| Crystal | Space group | Method | Distance to the convex hull [meV atom⁻¹] | Cohesive energy per atom [eV per atom] | Total DOS at the Fermi energy [per eV per atom] | Bare Sommerfeld coefficient [mJ/(mol K²)] | Crystallographic density D_x [g/cm³] |
|---|---|---|---|---|---|---|---|
| Pd3Cu2Zn | No. 123 | r2SCAN | 15 | 3.91 | 0.21 | 2.94 | 10.56 |